Ta2RuPt (Cmmm, No. 65), -1.6% uniaxial strain along [001] by PBEsol+DMFT -> Sommerfeld coefficient γ 5.020 mJ/(mol K²)
HfNbZnIn (P4mm, No. 99) by PBEsol+DMFT -> Sommerfeld coefficient γ 5.552 mJ/(mol K²)
CoPt3Cu4 (P-1, No. 2) by PBEsol+DMFT -> Sommerfeld coefficient γ 72.144 mJ/(mol K²)
TaRu2Si (P4/mmm, No. 123) by PBEsol+DMFT -> Sommerfeld coefficient γ 6.416 mJ/(mol K²)
Ir2Co (C2/m, No. 12) by PBEsol+DMFT -> Sommerfeld coefficient γ 18.822 mJ/(mol K²)
NiPt3 (Pm-3m, No. 221), on the lattice of TaPt3 by PBEsol+DMFT -> Sommerfeld coefficient γ 22.744 mJ/(mol K²)
Ir3Rh3Al8 (Pm, No. 6) by PBEsol+DMFT -> Sommerfeld coefficient γ 17.08 mJ/(mol K²)
MoRu2, slab cut parallel to the (0001) plane, about 13 Å thick by PBEsol+DMFT -> Sommerfeld coefficient γ 7.794 mJ/(mol K²)
Co3Ni (Pm-3m, No. 221) by PBEsol+DMFT -> Sommerfeld coefficient γ 75.52 mJ/(mol K²)
LaRuNiP2 (I-4m2, No. 119) by PBEsol+DMFT -> Sommerfeld coefficient γ 14.920 mJ/(mol K²)
Cu2CoAl4 (P4/mmm, No. 123) by PBEsol+DMFT -> Sommerfeld coefficient γ 8.946 mJ/(mol K²)
Fe6Mg2SnPb3 (Imm2, No. 44), at 9 GPa by PBEsol+DMFT -> Sommerfeld coefficient γ 337.2 mJ/(mol K²)